Computed values

BaMo2O12P2 [No. 14], at 600 K by r²SCAN -> phononic part of the thermal conductivity for heat flow along the crystallographic a axis 1.9 W m-1 K-1, phonon thermal conductivity along b 1.1 W m-1 K-1, lattice thermal conductivity κ_l in the c direction 1.1 W m-1 K-1
ScSe (scandium selenide) [No. 194], (10-12)-oriented surface by r²SCAN -> surface energy γ 0.93 J m⁻²
C3Si5 [No. 38], at 4 GPa by r²SCAN -> volume 11.9 Å^3/atom
CdSb2 [I4122], holes by r2SCAN + spin-orbit coupling (remark: The undoped crystal's own electrons and holes change the coefficient by 10 μV/K or more up to 10¹⁸ per cm³ at 300 K, up to 10¹⁹ at 600 K and up to 10²⁰ at 900 K, and the second set's often at heavier doping and lower temperature too. Those values, of which some even have their sign reversed, hang on the gap, and on giving electrons and holes the same relaxation time. r2SCAN usually makes a gap too narrow. HSE06 gives these bands a gap of 0.34 eV) -> S at carrier concentration 1e+18 cm⁻³ and T = 600 K -39 μV K⁻¹, S at carrier concentration 1e+19 cm⁻³ and T = 600 K 218 μV K⁻¹, S at carrier concentration 1e+20 cm⁻³ and T = 600 K 267 μV K⁻¹, S at carrier concentration 1e+21 cm⁻³ and T = 600 K 117 μV K⁻¹
τ-phase B6Co21U2 by r²SCAN -> nearest-neighbour Co–B distance 2.09 Å, d_NN(Co–Co) 2.40 Å, nearest-neighbour U–Co distance 2.43 Å
O7Si2SrTi [No. 63] by r²SCAN -> energy above the hull (EAH) 13 meV/atom, atomisation energy per atom 6.46 eV atom⁻¹, ρ_calc 3.68 g/cm3
Al2Ca4O11Si2 [No. 5] by r²SCAN -> ρ_calc 3.62 g/cm3, decomposition energy ΔE_d (compound minus competing phases) 34 meV/atom, atomisation energy per atom 6.24 eV atom⁻¹
SmCo4B (samarium cobalt boride) [No. 191] by r²SCAN (remark: 4f levels left out) -> calculated electronic band gap 0.00 eV
ZnGaAlSe4 (zinc gallium aluminum selenide) [No. 82] by r²SCAN -> Fröhlich coupling constant α for electrons 0.469, polaron binding energy for electrons 15 meV, conduction-band polaron mass 0.21 m_e, hole–LO-phonon Fröhlich coupling α_h 0.954, stabilisation energy of the hole polaron 31 meV
Rb2AgSnBr5 (rubidium silver tin bromide) [No. 36] by r2SCAN+rVV10 -> nearest-neighbour Ag–Br distance 2.61 Å, nearest-neighbour Sn–Br distance 2.96 Å, nearest-neighbour Rb–Br distance 3.32 Å
Sc6Sn2Ge (scandium tin germanide) [No. 189] by r²SCAN -> nearest-neighbour Sc–Ge distance 2.76 Å, nearest-neighbour Sc–Sn distance 2.95 Å
PtSe2(0001) grown on AlInAs2(100) [zincblende (110)] by r2SCAN+rVV10 -> shortest nearest-neighbour distance across the interface 3.21 Å, interface dipole Δ 0.18 eV
γ-CMo [No. 187] by r²SCAN -> mean imaginary part of the interband dielectric function from 800 to 2500 nm 8.3
C2CsNiO6 [No. 15] by HSE06 -> calculated band gap in one spin channel 5.24 eV
B2Ga2P3Sb [No. 1], Te-for-P substitution (TeP) (site 2 of 6), 1 in 12 by PBEsol+D3(BJ) (remark: doubtful: it includes the strain energy of another functional's geometry) -> substitution energy E_sub 1.76 eV
rhombohedral perovskite AlLaO3, Zr-for-La substitution (ZrLa) by HSE06 -> ZPL energy for hole capture by the 0 charge state 4.52 eV, E_rel (h⁺ capture at q = 0) 1.25 eV, mean phonon energy of the q → q + 1 hole-capture transition with q = 0 57 meV, lower limit on the Huang–Rhys factor for hole capture by a center of charge 0 21.9, classical hole capture barrier (q = 0) 2.14 eV, luminescence band maximum for radiative capture of a hole by the defect with charge 0 3.27 eV
CaAgCuSi2 [I-4m2] by AM05 -> softest optical mode frequency at q = 0 (negative if unstable) 108.8 cm^-1
YAm2TaO6 [P21/c] by r²SCAN -> enthalpy of formation -3.31 eV atom⁻¹
As2LaP [No. 6], p-type transport by HSE06 + spin-orbit coupling -> S at carrier concentration 1e+18 cm⁻³ and T = 900 K -14 μV K⁻¹, S at carrier concentration 1e+19 cm⁻³ and T = 900 K 4 μV K⁻¹, S at carrier concentration 1e+20 cm⁻³ and T = 900 K 136 μV K⁻¹, S at carrier concentration 1e+21 cm⁻³ and T = 900 K 126 μV K⁻¹
YAgAl3 intermetallic [No. 119] by r²SCAN -> modulus of rigidity (G) 50.4 GPa, Young's modulus 126 GPa, transverse contraction ratio 0.25, ρ_calc 4.71 g/cm3, B 84.3 GPa, universal elastic anisotropy (A_U) 0.09
AsO5Sb [No. 19], W-for-Sb substitution (WSb) by r2SCAN with HSE06 band edges (remark: further charges may be stable) -> free-to-bound emission linewidth at 300 K (hole capture in charge state 0) 0.66 eV
La6Ru2Rh [C2/m] by r²SCAN -> logarithmic volume derivative of the magnetic moment 6.04, B 18.1 GPa
BaHfO6SrZr [No. 4] by LC-ωPBE -> calculated largest E_g near the Fermi energy 10.81 eV, calculated energy of the lowest unoccupied state relative to the highest occupied state 10.81 eV
EuO6PbTe [No. 149] by r²SCAN -> volume 14.9 Å^3/atom